Calculated properties

## Bi<sub>2</sub>ZnPdO<sub>6</sub> (bismuth zinc palladium oxide) (space group R3)
r2SCAN meta-GGA results
highest thickness-shear piezoelectric coupling K²: 38.9 %
largest thin-film piezoelectric coefficient e<sub>31</sub>,f: 3.95 C m⁻²
energy-harvesting figure of merit FOM_max: 31.4 GPa

## In7IrVO8 (space group F-43m)
r²SCAN+U and HSE06 results
highest thickness-shear piezoelectric coupling K²: 2.8 %
largest thin-film piezoelectric coefficient e<sub>31</sub>,f: 0.62 C m⁻²
energy-harvesting figure of merit FOM_max: 2.4 GPa

## Al<sub>2</sub>SiTe (space group I-42d)
r²SCAN+rVV10 and r²SCAN results
highest thickness-shear piezoelectric coupling K²: 0.6 %
largest thin-film piezoelectric coefficient e<sub>31</sub>,f: 0.17 C m⁻²
energy-harvesting figure of merit FOM_max: 0.3 GPa

## AgAlSiSe4 (space group I-4)
r²SCAN+rVV10 and r²SCAN results
highest thickness-shear piezoelectric coupling K²: 2.2 %
largest thin-film piezoelectric coefficient e<sub>31</sub>,f: 0.25 C m⁻²
energy-harvesting figure of merit FOM_max: 0.86 GPa